Computed values

We ran r2SCAN on CeCdF<sub>6</sub> [P2<sub>1</sub>/m] (non-spin-polarized) and found that its bulk modulus is 69 GPa.

We ran LDA on Al3SbAs2 [I-4m2] and found that its bulk modulus is 68 GPa.

When RuIr<sub>3</sub>O<sub>8</sub> [Cmmm] is calculated with SevenNet-l3i5 (machine-learned potential), the bulk modulus is 256 GPa.

We ran SevenNet-0 (machine-learned potential) on TaNbAsP [Imm2] (m/n superlattice, m = 1, n = 1) and found that its bulk modulus is 171 GPa.

When ordered Mg<sub>0.5</sub>Zn<sub>0.5</sub>Se [P3m1] is calculated with PBEsol, the bulk modulus is 55 GPa.

When LiTcIr2 [P-6m2] is calculated with r2SCAN, the bulk modulus is 200 GPa.

When AgTaB<sub>2</sub>O<sub>6</sub> [Pmn2<sub>1</sub>] is calculated with r2SCAN, the bulk modulus is 42 GPa.

We ran r2SCAN on Ta<sub>2</sub>IrCu [I4/mmm] and found that its bulk modulus is 240 GPa.

When BGaAl<sub>2</sub>N<sub>4</sub> [I-4] is calculated with PET-OMat-S (machine-learned potential), the bulk modulus is 216 GPa.

When YAgSb<sub>2</sub> [P4/nmm] is calculated with PET-OMAD-S (machine-learned potential), the bulk modulus is 71 GPa.

When ordered ZnSe<sub>0.5</sub>Te<sub>0.5</sub> [R3m] is calculated with PET-OMAD-S (machine-learned potential), the bulk modulus is 54 GPa.

We ran PET-OMAD-S (machine-learned potential) on Sn<sub>3</sub>Se<sub>2</sub>Te [P-3m1] and found that its bulk modulus is 46 GPa.

When CsCl-type MgPd [Pm-3m] is calculated with optB88-vdW, the bulk modulus is 100 GPa.

We ran r2SCAN on BaTa<sub>2</sub>O<sub>6</sub> [P-31m] and found that its bulk modulus is 97 GPa.

When VCoSi [F-43m] is calculated with PBEsol, the bulk modulus is 209 GPa.

We ran PBEsol on SrAs<sub>2</sub>O<sub>6</sub> [P-31m] and found that its bulk modulus is 120 GPa.